- Ta4W3Fe in Pmmm, No. 47: r2SCAN DOS at E_F 0.49 per eV per atom
- V7W2Mo2 in C2/m, No. 12: r2SCAN DOS at E_F 0.97 per eV per atom
- La3Ag9Ga2 in Immm: r2SCAN DOS at E_F 0.52 per eV per atom
- CsNaMnS3 in Cmcm, No. 63: r2SCAN+rVV10 DOS at E_F 0.23 per eV per atom
- Ni4Be3Si in R-3m, No. 166: r2SCAN DOS at E_F 0.52 per eV per atom
- La3Ni2Cu2Ge2Si2 in Immm, No. 71: r2SCAN DOS at E_F 0.53 per eV per atom
- CaLaPd8B2 in P6/mmm, No. 191: r2SCAN DOS at E_F 0.32 per eV per atom
- Pd9Pt2Sb in P4/mmm: r2SCAN DOS at E_F 0.99 per eV per atom
- Ba2Rh2Ir3B4 in Fmmm, No. 69: r2SCAN DOS at E_F 0.33 per eV per atom
- Pd3Ag2Se2 in C2/m: r2SCAN DOS at E_F 0.38 per eV per atom
- SrAu4Zn2 in I4/mmm: r2SCAN DOS at E_F 0.25 per eV per atom
- Sr3NiGa2 in Pnma, No. 62: r2SCAN DOS at E_F 0.87 per eV per atom